Computed values

r2SCAN gives SrFeNiP$_{2}$ (space group I$\bar{4}$m2, #119) a worst-axis resistivity scaling figure of merit ρ$_{0}$ × λ of 62.1 ×10⁻¹⁶ Ω m².
r2SCAN gives La$_{3}$Ni$_{2}$Sn$_{7}$ (space group Cmmm, #65) a worst-axis resistivity scaling figure of merit ρ$_{0}$ × λ of 60.4 ×10⁻¹⁶ Ω m².
r2SCAN gives Ag$_{2}$Au$_{2}$Sb (space group P4/mbm, #127) a worst-axis resistivity scaling figure of merit ρ$_{0}$ × λ of 13.1 ×10⁻¹⁶ Ω m².
r2SCAN gives SmNi2B2 (space group C2/c) a worst-axis resistivity scaling figure of merit ρ$_{0}$ × λ of 24.0 ×10⁻¹⁶ Ω m².
r2SCAN predicts that Y$_{2}$W$_{2}$C$_{3}$ (space group C2/m, #12) has a worst-axis resistivity scaling figure of merit ρ$_{0}$ × λ of 32.6 ×10⁻¹⁶ Ω m².
r2SCAN predicts that Sc$_{2}$WCo$_{5}$B$_{2}$ (space group P4/mbm, #127) has a worst-axis resistivity scaling figure of merit ρ$_{0}$ × λ of 48.1 ×10⁻¹⁶ Ω m² and a transport spin polarization P$_{t}$ of 82 %.
r2SCAN gives CaRu$_{2}$GaP (space group I4mm, #107) a worst-axis resistivity scaling figure of merit ρ$_{0}$ × λ of 77.6 ×10⁻¹⁶ Ω m².
r2SCAN gives Mo2Fe3Si (space group P63/mmc) a worst-axis resistivity scaling figure of merit ρ$_{0}$ × λ of 20.2 ×10⁻¹⁶ Ω m² and a transport spin polarization P$_{t}$ of 19 %.
r2SCAN gives Ca5MgIn4 (space group P4/mmm) a worst-axis resistivity scaling figure of merit ρ$_{0}$ × λ of 19.8 ×10⁻¹⁶ Ω m².
r2SCAN predicts that MoCr$_{4}$ (space group I4/m, #87) has a worst-axis resistivity scaling figure of merit ρ$_{0}$ × λ of 25.3 ×10⁻¹⁶ Ω m².
r2SCAN gives TiFe6Si5 (space group Immm) a worst-axis resistivity scaling figure of merit ρ$_{0}$ × λ of 847 ×10⁻¹⁶ Ω m².
r2SCAN gives tetragonal PdO (space group P42/mmc) a worst-axis resistivity scaling figure of merit ρ$_{0}$ × λ of 88.3 ×10⁻¹⁶ Ω m².